formula	space group	theory	calculated direct band gap [eV]	calculated band gap with SOC [eV]
CaAgF₅	P1̄	HSE06	3.00	2.96